Calculations on Na2CaThSe4 (P2/m) with r2SCAN+rVV10 shifted to the HSE06 gap yield a computed absorption onset relative to the band gap of 0.73 eV, a direct absorption onset at α = 10 μm⁻¹ of 3.64 eV, an α_direct at λ = 589 nm of 0.00 per μm and an ideal solar conversion efficiency of a 0.5 micron thick PV cell without phonon-assisted absorption of 2.2 %.
With r2SCAN+rVV10 shifted to the HSE06 gap, we obtain for TaK2RbTe4 (I-42m, No. 121) a computed absorption onset relative to the band gap of 0.05 eV, a direct absorption onset at α = 10 μm⁻¹ of 2.35 eV, an α_direct at λ = 589 nm of 5.9 per μm and an ideal solar conversion efficiency of a 0.5 micron thick PV cell without phonon-assisted absorption of 24.3 %.
Calculations on Li5Ni7O12 (C2) with r2SCAN+U shifted to the HSE06 gap yield a computed absorption onset relative to the band gap of 0.12 eV, a direct absorption onset at α = 10 μm⁻¹ of 2.30 eV, an α_direct at λ = 589 nm of 3.6 per μm and an ideal solar conversion efficiency of a 0.5 micron thick PV cell without phonon-assisted absorption of 22.1 %.
Calculations on ScY2Na3Te6 (C2/m, No. 12) with r2SCAN+rVV10 shifted to the HSE06 gap yield a computed absorption onset relative to the band gap of 0.73 eV, a direct absorption onset at α = 10 μm⁻¹ of 2.57 eV, an α_direct at λ = 589 nm of 0.00 per μm and an ideal solar conversion efficiency of a 0.5 micron thick PV cell without phonon-assisted absorption of 9.2 %.
Calculations on ThHo3Rb3Te8 (R-3m, No. 166) with r2SCAN+rVV10 shifted to the HSE06 gap (remark: 4f levels left out) yield a computed absorption onset relative to the band gap of 0.67 eV, a direct absorption onset at α = 10 μm⁻¹ of 2.77 eV, an α_direct at λ = 589 nm of 0.069 per μm and an ideal solar conversion efficiency of a 0.5 micron thick PV cell without phonon-assisted absorption of 10.1 %.
With r2SCAN+rVV10 shifted to the HSE06 gap, we obtain for La2Se2S (Cmc2_1, No. 36) a computed absorption onset relative to the band gap of 0.81 eV, a direct absorption onset at α = 10 μm⁻¹ of 2.93 eV, an α_direct at λ = 589 nm of 0.37 per μm and an ideal solar conversion efficiency of a 0.5 micron thick PV cell without phonon-assisted absorption of 11.1 %.
With r2SCAN+rVV10 shifted to the HSE06 gap, we obtain for FrRb2TaTe4 (I-42m) a computed absorption onset relative to the band gap of 0.05 eV, a direct absorption onset at α = 10 μm⁻¹ of 2.51 eV, an α_direct at λ = 589 nm of 1.4 per μm and an ideal solar conversion efficiency of a 0.5 micron thick PV cell without phonon-assisted absorption of 20.8 %.
Calculations on CsIrTe2 (R3m) with r2SCAN+rVV10 shifted to the HSE06 gap yield a computed absorption onset relative to the band gap of 0.18 eV, a direct absorption onset at α = 10 μm⁻¹ of 2.06 eV, an α_direct at λ = 589 nm of 16 per μm and an ideal solar conversion efficiency of a 0.5 micron thick PV cell without phonon-assisted absorption of 23.3 %.
Calculations on alluaudite-type Na2Fe3P3O12 with r2SCAN+U shifted to the HSE06 gap yield a computed absorption onset relative to the band gap of 0.01 eV, a direct absorption onset at α = 10 μm⁻¹ of 1.10 eV, an α_direct at λ = 589 nm of 0.00 per μm and an ideal solar conversion efficiency of a 0.5 micron thick PV cell without phonon-assisted absorption of 14.2 %.
With r2SCAN+U shifted to the HSE06 gap, we obtain for Sr3Fe2CmO8 (Amm2) a computed absorption onset relative to the band gap of 0.17 eV, a direct absorption onset at α = 10 μm⁻¹ of 1.26 eV and an ideal solar conversion efficiency of a 0.5 micron thick PV cell without phonon-assisted absorption of 26.8 %.
With r2SCAN shifted to the HSE06 gap, we obtain for Ba3Sb2O6 (C2/m, No. 12) a computed absorption onset relative to the band gap of 0.06 eV, a direct absorption onset at α = 10 μm⁻¹ of 3.69 eV, an α_direct at λ = 589 nm of 1.0 per μm and an ideal solar conversion efficiency of a 0.5 micron thick PV cell without phonon-assisted absorption of 18.7 %.
Calculations on ScBa2F8 (C2/m, No. 12) with r2SCAN shifted to the HSE06 gap yield a computed absorption onset relative to the band gap of 0.09 eV, a direct absorption onset at α = 10 μm⁻¹ of 2.30 eV, an α_direct at λ = 589 nm of 0.49 per μm and an ideal solar conversion efficiency of a 0.5 micron thick PV cell without phonon-assisted absorption of 18.9 %.
With r2SCAN+rVV10 shifted to the HSE06 gap, we obtain for GeHTe (P-1) a computed absorption onset relative to the band gap of 0.27 eV, a direct absorption onset at α = 10 μm⁻¹ of 1.10 eV, an α_direct at λ = 589 nm of 29 per μm and an ideal solar conversion efficiency of a 0.5 micron thick PV cell without phonon-assisted absorption of 7.2 %.
With r2SCAN shifted to the HSE06 gap, we obtain for Ag2V2O7 (C2/c) a computed absorption onset relative to the band gap of 0.12 eV, a direct absorption onset at α = 10 μm⁻¹ of 2.06 eV and an ideal solar conversion efficiency of a 0.5 micron thick PV cell without phonon-assisted absorption of 20.0 %.
Calculations on HgGaSeBr (P3m1) with r2SCAN+rVV10 shifted to the HSE06 gap yield a computed absorption onset relative to the band gap of 0.84 eV, a direct absorption onset at α = 10 μm⁻¹ of 2.78 eV, an α_direct at λ = 589 nm of 0.00 per μm and an ideal solar conversion efficiency of a 0.5 micron thick PV cell without phonon-assisted absorption of 8.5 %.
With r2SCAN shifted to the HSE06 gap, we obtain for Na4U3NpN8 (R-3m) a computed absorption onset relative to the band gap of 0.04 eV, a direct absorption onset at α = 10 μm⁻¹ of 2.39 eV, an α_direct at λ = 589 nm of 0.57 per μm and an ideal solar conversion efficiency of a 0.5 micron thick PV cell without phonon-assisted absorption of 19.8 %.
With r2SCAN shifted to the HSE06 gap with spin–orbit coupling, we obtain for Ba4BiAsO (I4mm) a computed absorption onset relative to the band gap of 0.10 eV, a direct absorption onset at α = 10 μm⁻¹ of 1.98 eV, an α_direct at λ = 589 nm of 13 per μm and an ideal solar conversion efficiency of a 0.5 micron thick PV cell without phonon-assisted absorption of 22.5 %.
Calculations on AgY2P2O (C2/m, No. 12) with r2SCAN shifted to the HSE06 gap yield a computed absorption onset relative to the band gap of 0.09 eV, a direct absorption onset at α = 10 μm⁻¹ of 1.91 eV, an α_direct at λ = 589 nm of 20 per μm and an ideal solar conversion efficiency of a 0.5 micron thick PV cell without phonon-assisted absorption of 6.9 %.
With r2SCAN+rVV10 shifted to the HSE06 gap, we obtain for BaCuBr4 (I-4m2) a computed absorption onset relative to the band gap of 0.09 eV, a direct absorption onset at α = 10 μm⁻¹ of 2.23 eV, an α_direct at λ = 589 nm of 0.00 per μm and an ideal solar conversion efficiency of a 0.5 micron thick PV cell without phonon-assisted absorption of 17.2 %.
Calculations on V2O(PO4)2 (Pnma) with r2SCAN+U shifted to the HSE06 gap yield a computed absorption onset relative to the band gap of 0.00 eV, a direct absorption onset at α = 10 μm⁻¹ of 2.60 eV, an α_direct at λ = 589 nm of 0.00 per μm and an ideal solar conversion efficiency of a 0.5 micron thick PV cell without phonon-assisted absorption of 10.8 %.
With r2SCAN shifted to the HSE06 gap, we obtain for AgCa2SbS4 (Fmm2, No. 42) a computed absorption onset relative to the band gap of 0.18 eV, a direct absorption onset at α = 10 μm⁻¹ of 2.13 eV, an α_direct at λ = 589 nm of 9.0 per μm and an ideal solar conversion efficiency of a 0.5 micron thick PV cell without phonon-assisted absorption of 26.6 %.
With r2SCAN+rVV10 shifted to the HSE06 gap, we obtain for CsNpTe2 (R-3m) a computed absorption onset relative to the band gap of 0.41 eV, a direct absorption onset at α = 10 μm⁻¹ of 2.05 eV and an ideal solar conversion efficiency of a 0.5 micron thick PV cell without phonon-assisted absorption of 20.4 %.
With r2SCAN shifted to the HSE06 gap, we obtain for bismuth oxyselenide (I4/mmm, No. 139) a computed absorption onset relative to the band gap of 1.05 eV, a direct absorption onset at α = 10 μm⁻¹ of 2.38 eV, an α_direct at λ = 589 nm of 0.00 per μm and an ideal solar conversion efficiency of a 0.5 micron thick PV cell without phonon-assisted absorption of 8.1 %.
With r2SCAN+rVV10 shifted to the HSE06 gap, we obtain for Tl3SbS3 (R3m, No. 160) a computed absorption onset relative to the band gap of 0.06 eV, a direct absorption onset at α = 10 μm⁻¹ of 2.42 eV, an α_direct at λ = 589 nm of 5.1 per μm and an ideal solar conversion efficiency of a 0.5 micron thick PV cell without phonon-assisted absorption of 22.7 %.
Calculations on NdDyCr2O8 (F222) with r2SCAN+U shifted to the HSE06 gap (remark: 4f levels left out) yield a computed absorption onset relative to the band gap of 0.24 eV, a direct absorption onset at α = 10 μm⁻¹ of 2.40 eV, an α_direct at λ = 589 nm of 0.00 per μm and an ideal solar conversion efficiency of a 0.5 micron thick PV cell without phonon-assisted absorption of 10.2 %.
Calculations on InGa2As3 (Cc) with r2SCAN+rVV10 shifted to the HSE06 gap yield a computed absorption onset relative to the band gap of 0.07 eV, a direct absorption onset at α = 10 μm⁻¹ of 2.40 eV, an α_direct at λ = 589 nm of 6.3 per μm and an ideal solar conversion efficiency of a 0.5 micron thick PV cell without phonon-assisted absorption of 28.8 %.
Calculations on Zn4CdSe5 (P3m1, No. 156) with r2SCAN shifted to the HSE06 gap yield a computed absorption onset relative to the band gap of 0.17 eV, a direct absorption onset at α = 10 μm⁻¹ of 3.61 eV, an α_direct at λ = 589 nm of 1.2 per μm and an ideal solar conversion efficiency of a 0.5 micron thick PV cell without phonon-assisted absorption of 20.6 %.
With r2SCAN+rVV10 shifted to the HSE06 gap, we obtain for C18H20MnN4O8 (P-1, No. 2) a computed absorption onset relative to the band gap of 0.04 eV, a direct absorption onset at α = 10 μm⁻¹ of 2.13 eV, an α_direct at λ = 589 nm of 0.00 per μm and an ideal solar conversion efficiency of a 0.5 micron thick PV cell without phonon-assisted absorption of 15.6 %.
With r2SCAN+rVV10 shifted to the HSE06 gap, we obtain for PaTl2RbSe4 (P2/m, No. 10) a computed absorption onset relative to the band gap of 0.80 eV, a direct absorption onset at α = 10 μm⁻¹ of 2.69 eV, an α_direct at λ = 589 nm of 1.3 per μm and an ideal solar conversion efficiency of a 0.5 micron thick PV cell without phonon-assisted absorption of 12.7 %.
With r2SCAN+U shifted to the HSE06 gap, we obtain for RuCr2Sr6O12 (P-1, No. 2) a computed absorption onset relative to the band gap of 0.11 eV, a direct absorption onset at α = 10 μm⁻¹ of 0.82 eV, an α_direct at λ = 589 nm of 11 per μm and an ideal solar conversion efficiency of a 0.5 micron thick PV cell without phonon-assisted absorption of 14.4 %.
Calculations on α-Hg2MoO4 (C2/c) with r2SCAN+rVV10 shifted to the HSE06 gap yield a computed absorption onset relative to the band gap of 0.11 eV, a direct absorption onset at α = 10 μm⁻¹ of 3.11 eV, an α_direct at λ = 589 nm of 0.00 per μm and an ideal solar conversion efficiency of a 0.5 micron thick PV cell without phonon-assisted absorption of 10.2 %.
With r2SCAN+rVV10 shifted to the HSE06 gap, we obtain for InGdI6 (C2, No. 5) a computed absorption onset relative to the band gap of 0.19 eV, a direct absorption onset at α = 10 μm⁻¹ of 2.83 eV, an α_direct at λ = 589 nm of 0.00 per μm and an ideal solar conversion efficiency of a 0.5 micron thick PV cell without phonon-assisted absorption of 11.2 %.